Calculated properties

Crystal, Symmetry, Functional, Result
Ag1 Mg5, Pmmn, r2SCAN, cell volume (12 atoms) 247.4 Å³
Ruddlesden-Popper Sr₂MoO₄, -, SevenNet-l3i5 (machine-learned potential), unit cell volume (Z = 2) 210.0 Å³
In2SbBi, P4mm, PBE+D3(BJ), volume of the unit cell 113.5 Å³; number of formula units Z 1; volume per atom 28.37 Å³
Ni4 P2 Yb1, P4₂/mnm, PBEsol, cell volume (14 atoms) 172.4 Å³